Computed values

Q: What does r2SCAN meta-GGA give for InZnLi₃S₄ (space group #31)?
A: The cell volume (Z = 2) is 344.7 Å³ and the volume per atom is 19.15 Å³.

Task: estimate the DFT (PBEsol) result for Mg3Si2 (space group P4/mbm).
Answer: cell volume V 188.9 Å³ and number of formula units Z 2

Task: estimate the r2SCAN meta-GGA result for Ag₃Pt (space group #221).
Answer: unit cell volume 66.88 Å³ and number of formula units Z 1

Task: estimate the r2SCAN meta-GGA result for Mn₂ThSi₂ (space group #139).
Answer: cell volume V (Z = 2) 176.5 Å³ and volume per atom 17.65 Å³

Task: estimate the rev-vdW-DF2 result for AlRu (space group #10).
Answer: unit cell volume 83.22 Å³ and number of formula units Z 3

Q: What does r2SCAN+rVV10 give for Bi₂Y₄S₉ (space group #165)?
A: The volume of the conventional unit cell (Z = 2) is 772.2 Å³.

Task: estimate the DFT (PBEsol) result for Cu2GaBS4 (space group I-4).
Answer: conventional cell volume 254.4 Å³ and number of formula units Z 2

Task: estimate the HSE06 hybrid DFT result for AuCsSe₂S (space group #15).
Answer: unit-cell volume (Z = 4) 685.0 Å³